Within PBEsol, quasi-harmonic to first order, AlB2-type ThSi2 is found to have an αL (directional mean, 300 K, PBEsol) of 10.6 ×10⁻⁶ K⁻¹, a PBEsol mean coefficient of linear thermal expansion (CLTE) between 300 and 1000 K of 11.5 ×10⁻⁶ K⁻¹ and a PBEsol Grüneisen parameter γ at 300 K of 1.93.

Hf2Zr3Ir3N (P63/mcm) was studied in PBEsol, quasi-harmonic to first order, where its αL (directional mean, 300 K, PBEsol) equals 9.1 ×10⁻⁶ K⁻¹, its PBEsol mean coefficient of linear thermal expansion (CLTE) between 300 and 1000 K equals 9.6 ×10⁻⁶ K⁻¹, its PBEsol Grüneisen parameter γ at 300 K equals 2.30 and its PBEsol thermal pressure coefficient at 300 K equals 5.44 MPa/K.

Ta3B2 (P4/mbm) was studied in PBEsol, quasi-harmonic to first order, where its αL (directional mean, 300 K, PBEsol) equals 5.0 ×10⁻⁶ K⁻¹, its PBEsol mean coefficient of linear thermal expansion (CLTE) between 300 and 1000 K equals 5.8 ×10⁻⁶ K⁻¹ and its PBEsol Grüneisen parameter γ at 300 K equals 1.50.

Within PBEsol, quasi-harmonic to first order, Nb5Si3C Nowotny phase is found to have an αL (directional mean, 300 K, PBEsol) of 6.2 ×10⁻⁶ K⁻¹, a PBEsol mean coefficient of linear thermal expansion (CLTE) between 300 and 1000 K of 6.9 ×10⁻⁶ K⁻¹, a PBEsol Grüneisen parameter γ at 300 K of 1.59 and a PBEsol thermal pressure coefficient at 300 K of 3.92 MPa/K.

Zr5Sn3B (P63/mcm) was studied in PBEsol, quasi-harmonic to first order, where its αL (directional mean, 300 K, PBEsol) equals 7.8 ×10⁻⁶ K⁻¹, its PBEsol mean coefficient of linear thermal expansion (CLTE) between 300 and 1000 K equals 8.2 ×10⁻⁶ K⁻¹, its PBEsol Grüneisen parameter γ at 300 K equals 1.44 and its PBEsol thermal pressure coefficient at 300 K equals 2.80 MPa/K.

Within PBEsol, quasi-harmonic to first order, Na2TmTl5 (P4/mmm) is found to have an αL (directional mean, 300 K, PBEsol) of 32.2 ×10⁻⁶ K⁻¹ and a PBEsol Grüneisen parameter γ at 300 K of 1.73.

Within PBEsol, quasi-harmonic to first order, CeCo6Ni6B6 (R-3m) is found to have an αL (directional mean, 300 K, PBEsol) of 7.7 ×10⁻⁶ K⁻¹, a PBEsol mean coefficient of linear thermal expansion (CLTE) between 300 and 1000 K of 9.2 ×10⁻⁶ K⁻¹, a PBEsol Grüneisen parameter γ at 300 K of 1.52 and a PBEsol thermal pressure coefficient at 300 K of 5.38 MPa/K.

Co2BeSi (Fm-3m) was studied in PBEsol, quasi-harmonic to first order, where its αL (directional mean, 300 K, PBEsol) equals 8.8 ×10⁻⁶ K⁻¹, its PBEsol mean coefficient of linear thermal expansion (CLTE) between 300 and 1000 K equals 10.3 ×10⁻⁶ K⁻¹ and its PBEsol Grüneisen parameter γ at 300 K equals 1.73.

Within PBEsol, quasi-harmonic to first order, ZnGa2GeN4 (I-4) is found to have an αL (directional mean, 300 K, PBEsol) of 4.2 ×10⁻⁶ K⁻¹, a PBEsol mean coefficient of linear thermal expansion (CLTE) between 300 and 1000 K of 5.7 ×10⁻⁶ K⁻¹, a PBEsol Grüneisen parameter γ at 300 K of 0.87 and a PBEsol thermal pressure coefficient at 300 K of 2.26 MPa/K.

Within PBEsol, quasi-harmonic to first order, BaB2C4 (Ama2) is found to have an αL (directional mean, 300 K, PBEsol) of 3.9 ×10⁻⁶ K⁻¹, a PBEsol mean coefficient of linear thermal expansion (CLTE) between 300 and 1000 K of 5.4 ×10⁻⁶ K⁻¹, a PBEsol Grüneisen parameter γ at 300 K of 0.76 and a PBEsol thermal pressure coefficient at 300 K of 1.15 MPa/K.

Within PBEsol, quasi-harmonic to first order, Ga3Si5P2 (I-4m2) is found to have an αL (directional mean, 300 K, PBEsol) of 3.3 ×10⁻⁶ K⁻¹, a PBEsol mean coefficient of linear thermal expansion (CLTE) between 300 and 1000 K of 4.3 ×10⁻⁶ K⁻¹, a PBEsol Grüneisen parameter γ at 300 K of 0.47 and a PBEsol thermal pressure coefficient at 300 K of 0.82 MPa/K.

Within PBEsol, quasi-harmonic to first order, C14 MgIr2 is found to have an αL (directional mean, 300 K, PBEsol) of 7.1 ×10⁻⁶ K⁻¹, a PBEsol mean coefficient of linear thermal expansion (CLTE) between 300 and 1000 K of 7.5 ×10⁻⁶ K⁻¹, a PBEsol Grüneisen parameter γ at 300 K of 1.83 and a PBEsol thermal pressure coefficient at 300 K of 4.56 MPa/K.